crystal, space group, method, result
Al6 Cu6 Sr1, Immm, DFT-r2SCAN, interband contribution to ε2 at 3 eV 16; interband contribution to ε2 at 5 eV 6.4
Mn4 Sb3, C2/m, DFT-r2SCAN, "resistivity × MFP, worst axis 44.3 ×10⁻¹⁶ Ω m²; spin polarisation of the current 22 %"
Cr2 S4 Ti1, C2/m, DFT-r2SCAN, mean onsite force constant of the chromium atoms 169 N/m; mean onsite force constant of the titanium atoms 126 N/m; mean onsite force constant of the sulfur atoms 138 N/m
YZr7, Fm-3m, DFT-r2SCAN, Fermi-level density of states 1.49 per eV per atom
ordered NaSn0.5Ge0.5O2, Pmn2_1, DFT-HSE06, theoretical minimum direct band gap 3.90 eV; theoretical Eg (with SOC) 3.80 eV; theoretical minimum direct band gap with spin-orbit coupling 3.87 eV
Pb3 S3 Se1 Zn1, R3m, PET-MAD-S 1.6 (machine-learned potential), softest optical mode frequency at q = 0 (negative if unstable) -34.33 cm^-1
Nb2 Si2 Ta1, P4/mbm, DFT-r2SCAN, main component Vzz of the EFG tensor at Ta -0.83 ×10²¹ V/m²; η of the EFG at Ta 0.00; Ta NQCC (absolute value) 63.3 MHz; highest-frequency Ta NQR line 13.6 MHz; main component Vzz of the EFG tensor at Nb -2.60 ×10²¹ V/m²; η of the EFG at Nb 0.31
LuI3 (lutetium triiodide), R-3, r2SCAN+rVV10, volume per atom 40.4 A^3/atom